{"formula": "wurtzite ZnO", "sg": "P63mc", "xc": "DFT (PBEsol)", "unit cell volume (4 atoms) [Å³]": 47.44}
{"formula": "Hf7SiO16", "sg": "P1", "xc": "r²SCAN+rVV10", "unit cell volume (Z = 2) [Å³]": 532.3}
{"formula": "MnGa2", "sg": "P4/mmm", "xc": "r2SCAN meta-GGA", "unit cell volume [Å³]": 48.80, "number of formula units Z": 1}
{"formula": "Y3PdAg2", "sg": "P4/mmm", "xc": "TM", "conventional cell volume [Å³]": 135.6, "number of atoms in the cell": 6}
{"formula": "Cu3Ag2In", "sg": "C2", "xc": "DFT (PBEsol)", "unit cell volume (12 atoms) [Å³]": 176.5}
{"formula": "Ti3Fe8Al", "sg": "R3m", "xc": "r2SCAN meta-GGA", "cell volume V (hexagonal axes) [Å³]": 470.9, "number of atoms in the cell": 36, "volume per atom [Å³]": 13.08}
{"formula": "B37N35", "sg": "Pm", "xc": "r2SCAN meta-GGA", "volume of the conventional unit cell (Z = 1) [Å³]": 676.1}
{"formula": "Pb2SnSe2Te", "sg": "I4mm", "xc": "DFT (PBE)", "cell volume V (12 atoms) [Å³]": 379.5}
{"formula": "Pb9TiO11", "sg": "P4", "xc": "PBE+D3(BJ)", "cell volume [Å³]": 387.2, "number of formula units Z": 1}
{"formula": "LiCuGe3Te4", "sg": "R3m", "xc": "r²SCAN+D4", "cell volume (hexagonal axes) [Å³]": 676.6, "number of atoms in the cell": 27}
{"formula": "Sr2Ru4GaGeAs2", "sg": "Amm2", "xc": "DFT-LDA", "volume of the unit cell [Å³]": 366.6, "number of formula units Z": 2}
{"formula": "Sc2Pd12BiSb", "sg": "I4/mmm", "xc": "DFT (PBEsol)", "unit cell volume (32 atoms) [Å³]": 505.1}
{"formula": "Ni2ZnSi", "sg": "P4/mmm", "xc": "r2SCAN meta-GGA", "volume of the unit cell [Å³]": 45.04, "number of formula units Z": 1, "volume per atom [Å³]": 11.26}
{"formula": "Sc3Hf5P8", "sg": "R-3m", "xc": "r2SCAN meta-GGA", "cell volume V (hexagonal axes) [Å³]": 869.3, "number of formula units Z": 3}
{"formula": "Gd3O", "sg": "P6322", "xc": "HSE06 hybrid DFT", "volume of the unit cell (8 atoms) [Å³]": 194.4}
{"formula": "MoAs2P2", "sg": "C2/c", "xc": "r2SCAN meta-GGA", "unit cell volume [Å³]": 360.0, "number of formula units Z": 4}